DFT results

Q: What does r2SCAN give for Cu6AuZn2 [C2/m]?
A: The imaginary part of the interband dielectric function at 3 eV is 7.6 and the imaginary part of the interband dielectric function at 5 eV is 5.2.

Q: What does r2SCAN give for Ta2Ru3Ga [P4/mmm]?
A: The imaginary part of the interband dielectric function at 0.5 eV is 31, the imaginary part of the interband dielectric function at 0.75 eV is 22, the imaginary part of the interband dielectric function at 1 eV is 18, the imaginary part of the interband dielectric function at 1.25 eV is 21, the imaginary part of the interband dielectric function at 1.5 eV is 21 and the imaginary part of the interband dielectric function at 2 eV is 21.

Task: estimate the r2SCAN result for LaCu2GaAl [P4/nmm].
Answer: imaginary part of the interband dielectric function at 0.5 eV 67, imaginary part of the interband dielectric function at 0.75 eV 42, imaginary part of the interband dielectric function at 1 eV 33, imaginary part of the interband dielectric function at 1.25 eV 24, imaginary part of the interband dielectric function at 1.5 eV 17 and imaginary part of the interband dielectric function at 2 eV 13

Q: What does r2SCAN give for Sr2Ru2P2N [C2/m]?
A: The imaginary part of the interband dielectric function at 3 eV is 8.6 and the imaginary part of the interband dielectric function at 5 eV is 6.2.